Simulation summary

At the r2SCAN level, TaHfLaN3 (P21/m) shows a states at Fermi level with spin-orbit coupling of 0.28 per eV per atom and a cohesive energy with spin-orbit coupling of 6.89 eV/atom.

At the r2SCAN+rVV10 level, Bi$_3$Ga$_4$As (R3m, #160) shows a states at Fermi level with spin-orbit coupling of 0.05 per eV per atom.

At the r2SCAN level, SnPt$_6$La$_2$ (C2/m, #12) shows a states at Fermi level with spin-orbit coupling of 0.40 per eV per atom.

At the r2SCAN level, AuPdSe$_2$ (R$\bar{3}$m, #166) shows a states at Fermi level with spin-orbit coupling of 0.53 per eV per atom.

According to r2SCAN+rVV10, Sc$_2$Cs$_2$Sb$_2$S (I4/mmm, #139) has a states at Fermi level with spin-orbit coupling of 0.25 per eV per atom.

According to r2SCAN, CoPt4Cu5 (P-1) has a states at Fermi level with spin-orbit coupling of 0.55 per eV per atom and a cohesive energy with spin-orbit coupling of 4.60 eV/atom.

At the r2SCAN level, Co$_4$Hf$_3$Sc (Pmmm, #47) shows a states at Fermi level with spin-orbit coupling of 0.39 per eV per atom and a cohesive energy with spin-orbit coupling of 5.49 eV/atom.

At the r2SCAN level, ZnAu$_6$Zr$_2$ (C2/m, #12) shows a states at Fermi level with spin-orbit coupling of 0.36 per eV per atom.

At the r2SCAN+rVV10 level, PdI2Br (Pmmn) shows a states at Fermi level with spin-orbit coupling of 0.75 per eV per atom.

At the r2SCAN level, MoSb2 (C2/m) shows a states at Fermi level with spin-orbit coupling of 0.32 per eV per atom.

According to r2SCAN, Pt$_2$PdTe$_2$ (P$\bar{1}$, #2) has a states at Fermi level with spin-orbit coupling of 0.40 per eV per atom.

At the r2SCAN level, LaPtGaAl2 (I4mm) shows a states at Fermi level with spin-orbit coupling of 0.47 per eV per atom.

At the r2SCAN level, Rh$_4$MoW (C2/m, #12) shows a states at Fermi level with spin-orbit coupling of 1.01 per eV per atom.

According to r2SCAN, Ir$_6$RuW$_5$ (Immm, #71) has a states at Fermi level with spin-orbit coupling of 0.49 per eV per atom and a cohesive energy with spin-orbit coupling of 7.13 eV/atom.

According to r2SCAN, Al$_2$AuCu (Pmm2, #25) has a states at Fermi level with spin-orbit coupling of 0.25 per eV per atom.

At the r2SCAN level, AlAu$_5$Pd$_6$ (Cmmm, #65) shows a states at Fermi level with spin-orbit coupling of 0.30 per eV per atom.

According to r2SCAN+rVV10, La$_5$Te$_7$ (C2/m, #12) has a states at Fermi level with spin-orbit coupling of 0.17 per eV per atom.

At the r2SCAN level, InPdYb (P$\bar{6}$2m, #189) shows a states at Fermi level with spin-orbit coupling of 1.79 per eV per atom.

At the r2SCAN level, UBi$_2$CaO$_8$ (Cmmm, #65) shows a states at Fermi level with spin-orbit coupling of 0.15 per eV per atom.

At the r2SCAN level, Al$_4$ZnPt$_3$Y$_2$ (P$\bar{4}$m2, #115) shows a states at Fermi level with spin-orbit coupling of 0.56 per eV per atom and a cohesive energy with spin-orbit coupling of 4.98 eV/atom.

At the r2SCAN level, BiSn$_4$Mg$_8$ (Pm$\bar{3}$m, #221) shows a states at Fermi level with spin-orbit coupling of 0.23 per eV per atom.

According to r2SCAN, V$_5$Ta (P6$_3$/mmc, #194) has a states at Fermi level with spin-orbit coupling of 1.07 per eV per atom and a cohesive energy with spin-orbit coupling of 5.12 eV/atom.

At the r2SCAN+rVV10 level, Ba2CuAuP2 (P-6m2) shows a states at Fermi level with spin-orbit coupling of 0.13 per eV per atom.

According to r2SCAN, Zr$_2$Hf (Pnma, #62) has a states at Fermi level with spin-orbit coupling of 0.72 per eV per atom and a cohesive energy with spin-orbit coupling of 5.72 eV/atom.